Simulation summary

Within DFT (r2SCAN), LiUTa2N4 in P2/m, #10 is found to have an E above hull of 48 meV/atom, an E_coh of 6.63 eV/atom, a density of states at the Fermi level of 0.31 per eV per atom, a γ_band of 5.76 mJ/(mol K²), a mass density of 12.2 g/cm^3 and a formation enthalpy with spin-orbit coupling of -1.380 eV/atom.

Ti4InSn in C2/m, #12 was studied in DFT (r2SCAN), where its E above hull equals 41 meV/atom, its E_coh equals 4.34 eV/atom, its density of states at the Fermi level equals 0.64 per eV per atom, its γ_band equals 9.12 mJ/(mol K²), its mass density equals 6.43 g/cm^3 and its formation enthalpy with spin-orbit coupling equals -0.277 eV/atom.